We ran r2SCAN+U on RbBaUBr<sub>6</sub> (P-31c) and found that its unit cell volume (18 atoms) is 793.4 Å³ and its volume per atom is 44.08 Å³.
When In<sub>3</sub>GaAs<sub>2</sub>Sb<sub>2</sub> (Cm) is calculated with PET-OMAD-S (machine-learned potential), the unit cell volume is 477.4 Å³, the number of formula units Z is 2 and the volume per atom is 29.84 Å³.